Simulation summary

formula, space group, functional, frequency ω of the strongest infrared-active mode [1/cm], intensity of the strongest infrared line [km/mol], total infrared intensity [km/mol], "ωLO,max [1/cm]", measured
Al₂O₁₀Rb₂Si₃, Fdd2, r²SCAN, 1002, 1212, 10132, 1135, -
AlO₄V, P6₃mc, r²SCAN, 916, 3781, 6842, 1083, -
AlO₇SbSr₃, I4mm, r²SCAN, 372, 1756, 8842, 871, -
AlLa₃S₆, Cmc2₁, r2SCAN+rVV10 and r2SCAN, 215, 596, 5106, 467, -
PRhS, Pca2₁, r²SCAN, 382, 210, 1007, 483, -
MnO₂Zn, I-42d, r2SCAN+U and HSE06, 391, 1374, 2028, 575, -
Ag₂In₂SSe₃, C2, r2SCAN+rVV10 and r2SCAN, 311, 349, 1446, 330, -
Al₂F₂O₈P₂Sr, P2₁2₁2₁, r²SCAN, 1024, 1362, 9910, 1186, -
LiUO₂(AsO₄)·4H₂O, P4/n, r2SCAN+rVV10 and r2SCAN, 3423, 4230, 16984, 3522, -
BiInS₄Zn, Imma, r²SCAN, 162, 899, 3685, 329, -
BaO₅Sr₂Ti, Immm, r²SCAN, 309, 2165, 10203, 667, -
RhSnV, F-43m, r²SCAN, 227, 1692, 2265, 270, -
Ba3Al3P5, R-3c, r2SCAN+rVV10 and r2SCAN, 365, 792, 6219, 464, -
ZnBeS2, P-4m2, r²SCAN, 474, 1080, 1826, 613, -
KYO2, R-3m, r²SCAN, 260, 2009, 2595, 543, -
double perovskite Ba₂NbO₆Sc, Fm-3m, r²SCAN, 212, 8914, 14738, 698, -
AsCd₂Cl₂, P2₁/c, r2SCAN+rVV10 and r2SCAN, 172, 96.7, 738, 279, -
P₂Pt₃S₈, P-3m1, r2SCAN+rVV10 and r2SCAN, 722, 1956, 2543, 758, -
orthorhombic Ga₂Se₃, Imm2, r2SCAN+rVV10 and r2SCAN, 207, 351, 1024, 306, -
AgBi2SbS6, R3, r2SCAN+rVV10 and r2SCAN, 189, 1706, 6319, 321, -
Ba₂LuNbO₆, Fm-3m, r²SCAN, 521, 4607, 12821, 698, -
B₂CoO₄, C2/c, r2SCAN+U and HSE06, 1011, 1815, 6344, 1255, -
CuNa₅O₂S, P4/mmm, r²SCAN, 664, 730, 2090, 719, -
Mg14FeVO16, Pmmm, r2SCAN+U and HSE06, 379, 5391, 19164, 710, -
8H-SZn, -, r²SCAN, 273, 351, 535, 342, SZn (phase not stated): zone-centre LO phonon = 367 cm⁻¹ (infrared reflection band edges)
AlCa₂CrO₅, Ima2, r2SCAN+U and HSE06, 796, 953, 7182, 902, -
BaIn₂La₂S₇, Pbam, r²SCAN, 184, 934, 5499, 341, -
beta-O₂Te, -, r2SCAN+rVV10 and r2SCAN, 363, 1172, 2527, 720, -
monoclinic InO₄V, C2/m, r²SCAN, 620, 983, 5204, 1054, -
AgAl₂CuS₄, I-42m, r²SCAN, 411, 1298, 2757, 495, -
Sr2SnVO6, P21/c, r2SCAN+U and HSE06, 271, 1302, 12121, 782, -
CdSeTeZn, I2₁2₁2₁, r2SCAN+rVV10 and r2SCAN, 189, 95.8, 617, 218, -